SrSeO3 (P2_1/c), substitutional lanthanum on the strontium site by r²SCAN+rVV10 with HSE06 band edges => zero phonon line (hole capture at charge -3) 3.75 eV, relaxation energy (hole capture at charge -3) 1.40 eV, mean phonon energy (hole capture at charge -3) 23 meV, classical barrier to nonradiative capture (hole capture at charge -3) 0.98 eV, emission peak if radiative (hole capture at charge -3) 2.35 eV, emission width at 300 K (hole capture at charge -3) 0.66 eV
Rb2Pd3Se4 (Fddd), palladium-site vacancy, site at 0.12 0.12 0.12, multiplicity 8, Wyckoff letter a by r²SCAN+rVV10 with HSE06 band edges => zero phonon line (electron capture at charge 0) 0.84 eV, relaxation energy (electron capture at charge 0) 0.29 eV, mean phonon energy (electron capture at charge 0) 9 meV, lower bound on the Huang Rhys factor (electron capture at charge 0) 31.4, classical barrier to nonradiative capture (electron capture at charge 0) 0.26 eV, emission peak if radiative (electron capture at charge 0) 0.55 eV
CuMg2AlSe4 (I-42m), substitutional scandium on the magnesium site by r²SCAN with HSE06 band edges (remark: further charges may be stable) => zero phonon line (hole capture at charge 0) 1.94 eV, relaxation energy (hole capture at charge 0) 0.24 eV, mean phonon energy (hole capture at charge 0) 34 meV, lower bound on the Huang Rhys factor (hole capture at charge 0) 7.0, classical barrier to nonradiative capture (hole capture at charge 0) 3.05 eV, emission peak if radiative (hole capture at charge 0) 1.70 eV
3C-SiC, substitutional strontium on the silicon site by hybrid DFT (HSE06) => zero phonon line (electron capture at charge +1) 1.23 eV, relaxation energy (electron capture at charge +1) 0.38 eV, mean phonon energy (electron capture at charge +1) 54 meV, classical barrier to nonradiative capture (electron capture at charge +1) 0.47 eV, emission peak if radiative (electron capture at charge +1) 0.85 eV, emission width at 300 K (electron capture at charge +1) 0.38 eV